{"compound": "AgPtAu2Al4", "space_group": "P21", "method": "HSE06", "unit cell volume [Å³]": 269.0, "number of atoms in the cell": 16}
{"compound": "orthorhombic NO3Ra2U", "space_group": "Immm, no. 71", "method": "r2SCAN", "conventional cell volume (Z = 2) [Å³]": 272.0}
{"compound": "trigonal Al2B2C2MgSc", "space_group": "P3m1, no. 156", "method": "r2SCAN", "cell volume V (Z = 1) [Å³]": 88.00, "volume per atom [Å³]": 11.00}
{"compound": "γ-N4Si3", "space_group": "Fd-3m, no. 227", "method": "PET-OMAD-S (machine-learned potential)", "unit cell volume (Z = 8) [Å³]": 465.0}
{"compound": "monoclinic Na4P2S6", "space_group": "C2/m, no. 12", "method": "HSE06", "cell volume V [Å³]": 555.1, "number of atoms in the cell": 24, "volume per atom [Å³]": 23.13}
{"compound": "hexagonal AlCCrTa", "space_group": "P63mc, no. 186", "method": "MACE-MPA-0 (machine-learned potential)", "unit cell volume [Å³]": 103.7, "number of formula units Z": 2}
{"compound": "orthorhombic BGaIn2P4", "space_group": "Pmm2, no. 25", "method": "HSE06", "unit cell volume (8 atoms) [Å³]": 162.3}
{"compound": "rutile F2Mg", "space_group": "P42/mnm, no. 136", "method": "r2SCAN-L", "unit cell volume [Å³]": 64.86, "number of formula units Z": 2, "volume per atom [Å³]": 10.81}
{"compound": "tetragonal AlBe2Os2", "space_group": "P4/mbm, no. 127", "method": "r2SCAN", "volume of the unit cell [Å³]": 110.6, "number of formula units Z": 2}
{"compound": "Cu3AuIn5Sn3", "space_group": "Cm", "method": "MACE-MPA-0 (machine-learned potential)", "cell volume V (Z = 2) [Å³]": 554.7}
{"compound": "tetragonal GaLiO2", "space_group": "I-42d, no. 122", "method": "HSE06", "volume of the conventional unit cell [Å³]": 172.3, "number of formula units Z": 4}
{"compound": "rhombohedral CTa2Te2", "space_group": "R-3m, no. 166", "method": "rev-vdW-DF2", "volume of the unit cell (hexagonal axes, Z = 3) [Å³]": 291.3}